According to r2SCAN+rVV10, Sr2AuAl (#160) has a magnetic moment of 0.04 μB per atom.
At the r2SCAN with spin–orbit coupling level, TiGeTe6 (#12) (remark: The undoped crystal's own electrons and holes change the coefficient by 10 μV/K or more up to 10¹⁹ per cm³ at 600 K and up to 10²⁰ at 900 K, and the second set's often at heavier doping and lower temperature too. Those values, of which some even have their sign reversed, hang on the gap, and on giving electrons and holes the same relaxation time. r2SCAN usually makes a gap too narrow. HSE06 gives these bands a gap of 0.48 eV) shows a undoped conductivity over relaxation time (300 K) of 0.0065 ×10¹⁸ per Ω m s, a undoped conductivity over relaxation time (600 K) of 0.45 ×10¹⁸ per Ω m s and a undoped conductivity over relaxation time (900 K) of 2.1 ×10¹⁸ per Ω m s.
According to r2SCAN, ScVCo2Sb2 (Pmn21) (remark: without LO-TO splitting) has a highest zone-center phonon of 316 cm⁻¹.
According to r2SCAN+rVV10, NiAu2(CN)8·8H2O (#2) has a formation energy of -0.36 eV per atom.